formula  symmetry  method  magnetization M [μB per atom]
Sc5HfC4  C2/m  r2SCAN meta-GGA  0.11